Computed values

MgAgZn4Al6 in #12 / revTPSS / density of states within about 0.4 eV of the Fermi level 0.321 states/eV per atom
La2ON in #164 / r²SCAN / field gradient Vzz (La) -7.65 ×10²¹ V/m² / field gradient's asymmetry (La) 0.00 / quadrupole coupling size (La) 38.1 MHz / highest NQR line (La) 8.17 MHz / field gradient Vzz (O) -0.64 ×10²¹ V/m² / field gradient's asymmetry (O) 0.00
SrMgZnGa2 in I-4m2, -0.75% biaxial strain in the (110) plane / r²SCAN / lowest optical phonon at the zone centre (negative if imaginary) 94.72 cm⁻¹
Cs2TcF6 in #164 / r²SCAN / isochoric specific heat at 298 K 0.409 J/(g K)
Gd3RhAl3Ge2 in P-62m / r²SCAN / formation energy -0.90 eV/atom
Na2AgNpSe4 in P2/m / r²SCAN / states at the Fermi level per eV per atom of its element (Ag 4d) 0.39 / states at the Fermi level per eV per atom of its element (Np 6d) 0.066 / states at the Fermi level per eV per atom of its element (Np 5f) 0.36 / states at the Fermi level per eV per atom of its element (Se 4p) 0.48
Mg2Pt2ZnIn in #115, at 4 GPa / GGA-PBEsol / volume 18.8 Å³/atom
Rb2PbCl6 (rubidium hexachloroplumbate) in #225 / r²SCAN / calculated band gap 1.58 eV